According to r2SCAN meta-GGA, Tb2TiO5 [Pnma] (at 600 K) has a phonon frequency at which cumulative κ_lat reaches 50% of the total of 53 1/cm and a phonon frequency at which cumulative κ_lat reaches 90% of the total of 191 1/cm. According to r2SCAN+U, CoO12P3TiZn [#161] (for T = 300 K) has a phonon frequency at which cumulative κ_lat reaches 50% of the total of 57 1/cm and a phonon frequency at which cumulative κ_lat reaches 90% of the total of 233 1/cm. At the r2SCAN+rVV10 level, ClInO [#59] (for T = 600 K) shows a phonon frequency at which cumulative κ_lat reaches 50% of the total of 47 1/cm and a phonon frequency at which cumulative κ_lat reaches 90% of the total of 331 1/cm. According to r2SCAN meta-GGA, AsGaOSr [#186] (for T = 300 K) has a phonon frequency at which cumulative κ_lat reaches 50% of the total of 71 1/cm and a phonon frequency at which cumulative κ_lat reaches 90% of the total of 139 1/cm. At the r2SCAN+rVV10 level, AsBa2NZn [#11] (for T = 600 K) shows a phonon frequency at which cumulative κ_lat reaches 50% of the total of 40 1/cm and a phonon frequency at which cumulative κ_lat reaches 90% of the total of 111 1/cm. At the r2SCAN+rVV10 level, Au2BaGeS4 [#23] (for T = 300 K) shows a phonon frequency at which cumulative κ_lat reaches 50% of the total of 27 1/cm and a phonon frequency at which cumulative κ_lat reaches 90% of the total of 69 1/cm. According to r2SCAN+U, Ni2TiO4 [Fd-3m] (at 600 K) has a phonon frequency at which cumulative κ_lat reaches 50% of the total of 75 1/cm and a phonon frequency at which cumulative κ_lat reaches 90% of the total of 204 1/cm. According to r2SCAN+U, AgC2FeO6 [#148] (for T = 300 K) has a phonon frequency at which cumulative κ_lat reaches 50% of the total of 57 1/cm and a phonon frequency at which cumulative κ_lat reaches 90% of the total of 192 1/cm. According to r2SCAN meta-GGA, MgGaF5 [C2221] (at 600 K) has a phonon frequency at which cumulative κ_lat reaches 50% of the total of 64 1/cm and a phonon frequency at which cumulative κ_lat reaches 90% of the total of 222 1/cm. At the r2SCAN+U level, Cr2P4O13 [P21/c] (at 600 K) shows a phonon frequency at which cumulative κ_lat reaches 50% of the total of 64 1/cm and a phonon frequency at which cumulative κ_lat reaches 90% of the total of 309 1/cm. According to r2SCAN meta-GGA, BCa3O3P [#194] (for T = 600 K) has a phonon frequency at which cumulative κ_lat reaches 50% of the total of 74 1/cm and a phonon frequency at which cumulative κ_lat reaches 90% of the total of 222 1/cm. At the r2SCAN meta-GGA level, F2O2Sr2 [#12] (for T = 300 K) shows a phonon frequency at which cumulative κ_lat reaches 50% of the total of 68 1/cm and a phonon frequency at which cumulative κ_lat reaches 90% of the total of 155 1/cm.